* AgCrHf (P4/nmm): DFT (PBEsol) unit cell volume 96.94 Å³, number of atoms in the cell 6, volume per atom 16.16 Å³
* Ca4Sr2TeSe2S3 (C2): PET-MAD-S 1.6 (machine-learned potential) unit cell volume 651.8 Å³, number of formula units Z 2
* TiRuGe (Ima2): r2SCAN meta-GGA unit cell volume (Z = 12) 533.5 Å³, volume per atom 14.82 Å³
* Cd3Ir2Ag (P4/mmm): r2SCAN meta-GGA unit cell volume 102.8 Å³, number of formula units Z 1, volume per atom 17.13 Å³
* Pd2CaP2 (I4/mmm): r2SCAN meta-GGA unit cell volume (Z = 2) 166.6 Å³
* Co2DySi2 (I4/mmm): r2SCAN meta-GGA unit cell volume (Z = 2) 143.5 Å³
* Pd3K2S4 (Fmmm): r2SCAN meta-GGA unit cell volume (36 atoms) 847.4 Å³, volume per atom 23.54 Å³
* WMn2Ga (Fm-3m): DFT (PBEsol) unit cell volume 198.6 Å³, number of atoms in the cell 16
* WTa2S4Se2 (P3m1): rev-vdW-DF2 unit cell volume 183.0 Å³, number of atoms in the cell 9, volume per atom 20.33 Å³
* KBC (P63/mmc): AM05 unit cell volume (6 atoms) 69.55 Å³
* ZnScZr2 (P4mm): r2SCAN meta-GGA unit cell volume (Z = 1) 84.55 Å³
* W2MoTe4S2 (P3m1): r2SCAN+rVV10 unit cell volume 211.8 Å³, number of formula units Z 1
* Rh2FeSe4 (P-1): HSE06 hybrid DFT (remark: doubtful: the cell isn't fully relaxed) unit cell volume 136.0 Å³, number of formula units Z 1
* CS2 (P42/mnm): CHGNet 0.3.0+D3(BJ) (machine-learned potential) (remark: doubtful: it relaxed to a cell whose proportions differ from the given one's by over 8%) unit cell volume 181.2 Å³, number of atoms in the cell 6
* Al9NiEu (P63/mmc): r2SCAN meta-GGA unit cell volume (Z = 2) 387.6 Å³
* In3GaP4 (R3m): DFT (PBEsol) unit cell volume (hexagonal axes) 577.5 Å³, number of formula units Z 3
* ThNCl (P4/nmm): HSE06 hybrid DFT unit cell volume (6 atoms) 116.2 Å³
* Cu3PtLa4 (Pmm2): r2SCAN+rVV10 unit cell volume 198.1 Å³, number of atoms in the cell 8
* stannite-type SnZnCu2Se4: B3LYP unit cell volume (Z = 2) 395.4 Å³
* Nb2MgO6 (Pbcn): r2SCAN meta-GGA unit cell volume 408.6 Å³, number of formula units Z 4
* W5V2 (C2/m): r2SCAN meta-GGA unit cell volume 212.1 Å³, number of atoms in the cell 14
* Al4CaNa (F-43m): r2SCAN meta-GGA unit cell volume (24 atoms) 500.2 Å³, volume per atom 20.84 Å³
* Mo6WTa5 (Immm): HSE06 hybrid DFT unit cell volume 392.1 Å³, number of atoms in the cell 24
* ThBi2O5 (C2/m): r2SCAN meta-GGA unit cell volume (16 atoms) 264.5 Å³, volume per atom 16.53 Å³